Rh5PtZn6 (Cmmm) by r2SCAN => total DOS at the Fermi energy calculated with SOC 0.41 per eV per atom, cohesive energy including spin-orbit coupling 3.83 eV atom⁻¹
SrGeF4 (P4/nmm) by r2SCAN+rVV10 => unsigned quadrupole coupling constant (QCC) of Ge 89.4 MHz, Ge NQR frequency ν_NQR (highest line) 14.9 MHz